Crystal; Space group; Theory; Perfect-crystal positron annihilation lifetime [ps]
Mo1 Ta1 V1; Imma; r2SCAN, with the LDA for the positron; 114